Simulation summary

| compound | symmetry | case | theory | vacuum work function [eV] |
|---|---|---|---|---|
| Fe<sub>3</sub>Ge(111) slab | Pm-3m, no. 221 | - | r²SCAN | 4.7 |
| Zr<sub>5</sub>Pt<sub>3</sub>(11-22) slab | P6<sub>3</sub>/mcm, no. 193 | - | r²SCAN | 3.7 |
| NbVS<sub>5</sub> | P2<sub>1</sub>/m, no. 11 | 2D form, layer number N = 1 | r²SCAN+D3(BJ)-ATM | 4.9 |
| LaNiGa(11-20) slab | P6<sub>3</sub>/mmc, no. 194 | slab thickness = 4.3 Å | HSEsol | 3.6 |
| Y2Ni6B | Fm-3m | (111) surface, 13.4 Å film | r²SCAN | 3.8 |
| NiAs-type PtSb | P63/mmc | (10-11) surface, ending in Sb over Pt | r²SCAN | 4.7 |
| EuMnO<sub>3</sub>(121) slab | Pnma, no. 62 | - | r²SCAN | 5.1 |
| Nb<sub>3</sub>Ga<sub>2</sub>(110) slab | P4/mbm, no. 127 | top layer Nb<sub>2</sub>Ga<sub>2</sub>, then Ga | r²SCAN | 4.4 |
| YZr3 | P63/mmc | (0001) surface, 5.2 Å film | mBEEF | 3.5 |
| CaCo2Ga3 | Cmcm | (110) surface, ending in Ga over Ca | r²SCAN | 3.8 |
| LiCu<sub>2</sub>Sn(101) slab | Pmmn, no. 59 | - | r²SCAN | 3.4 |
| Zr<sub>2</sub>Si<sub>3</sub>(111) slab | Pmmn, no. 59 | - | r²SCAN | 4.1 |
| LaNiBN(100) slab | P4/nmm, no. 129 | top layer LaNiBN, then LaNiBN | r²SCAN | 2.9 |
| Ti<sub>2</sub>AlN(10-11) slab | R3m, no. 160 | top layer Ti, then N | r²SCAN | 3.5 |
| DyRhIn<sub>5</sub>(112) slab | P4/mmm, no. 123 | top layer 2 In, then DyRhIn | r²SCAN | 4.2 |
| AuSn<sub>2</sub>Bi(11-20) slab | R-3m, no. 166 | slab thickness = 8.5 Å | r²SCAN | 4.3 |